Se2 Sn1 (space group Fd-3m) by r²SCAN+rVV10 shifted to the HSE06 gap -> direct absorption at 589 nm 2.5 per μm, efficiency of an ideal solar cell 0.5 μm thick by direct absorption 14.9 %
MgSc<sub>2</sub>Se<sub>4</sub> spinel by r²SCAN shifted to the HSE06 gap -> direct absorption at 589 nm 0.047 per μm, efficiency of an ideal solar cell 0.5 μm thick by direct absorption 12.1 %